DFT results

Task: estimate the DFT (r2SCAN) result for the (11-1) facet of V₂S₃ in P-1, No. 2 (3 S termination above 4 V).
Answer: mean in-plane tensile surface stress 0.5 N/m

Task: estimate the DFT (r2SCAN) result for the (10-12) facet of BaCaZn₂Ge₂ in P-3m1, No. 164 (Ge termination above Zn).
Answer: mean in-plane tensile surface stress 0.8 N/m

Task: estimate the DFT (r2SCAN) result for the (121) surface of NiPt4 in I4/m (ending in NiPt4 over NiPt4).
Answer: mean in-plane tensile surface stress 4.0 N/m

Q: What does DFT (r2SCAN) give for the (31-1) facet of Ta₂V₂C₃ in C2/m, No. 12 (V termination above Ta₂C₃)?
A: The mean in-plane tensile surface stress is 3.6 N/m.

Q: What does DFT (r2SCAN) give for the (010) facet of Ba₂PtZn₃ in Fmmm, No. 69 (half a layer of BaZn₂ termination above BaPtZn)?
A: The mean in-plane tensile surface stress is 0.1 N/m.

Task: estimate the DFT (r2SCAN) result for the (103) surface of TbFe2Si2 in I4/mmm (ending in Fe over Si).
Answer: mean in-plane tensile surface stress 0.5 N/m

Task: estimate the DFT (r2SCAN) result for the (100) facet of Ti₃Te in I-4, No. 82 (Ti termination above Te).
Answer: mean in-plane tensile surface stress -0.4 N/m

Q: What does r²SCAN+rVV10 give for the (010) facet of HgIn₄Te₃ in Pmn2₁, No. 31 (In₂Te₂ termination above Te)?
A: The mean in-plane tensile surface stress is 0.2 N/m.

Q: What does DFT (r2SCAN) give for the (10-11) facet of Sc₄PdAgZn₂ in R-3m, No. 166 (half a layer of Ag termination above Sc)?
A: The mean in-plane tensile surface stress is 1.4 N/m.

Task: estimate the DFT (r2SCAN) result for the (0001) facet of Zr₅Pb₃Sb in P6₃/mcm, No. 193 (half a layer of Zr₂Sb termination above Zr₃Pb₃).
Answer: mean in-plane tensile surface stress 1.1 N/m

Q: What does DFT (r2SCAN) give for the (110) surface of TiAu2 in I4/mmm (ending in TiAu2 over TiAu2)?
A: The mean in-plane tensile surface stress is 2.4 N/m.

Q: What does DFT (r2SCAN) give for the (01-12) facet of InP₃ in R-3m, No. 166 (2 P termination above P)?
A: The mean in-plane tensile surface stress is 0.6 N/m.

Task: estimate the DFT (r2SCAN) result for the (111) facet of C15 Laves phase BaPt₂ (half a layer of Pt termination above Ba).
Answer: mean in-plane tensile surface stress 2.7 N/m

Q: What does DFT (r2SCAN) give for the (170) facet of La₂Au₅Al₈Si₂ in Cmmm, No. 65 (AlSi termination above Al)?
A: The mean in-plane tensile surface stress is -0.2 N/m.

Q: What does r²SCAN+rVV10 give for the (001) facet of Y₅BiTe₅ in C2/m, No. 12 (half a layer of Te termination above YTe)?
A: The mean in-plane tensile surface stress is 0.4 N/m.

Task: estimate the r²SCAN+rVV10 result for the (100) facet of MgCd₇Te₈ in F-43m, No. 216 (half a layer of Cd termination above 4 Te).
Answer: mean in-plane tensile surface stress 0.1 N/m